Task: estimate the r2SCAN result for α-molybdenum monoboride.
Answer: surface energy of the easiest face's energetically favored termination at the upper limit of the B chemical potential 2.89 J m-2 and work function of the most stable termination of the lowest-energy surface in the B-rich limit 4.60 eV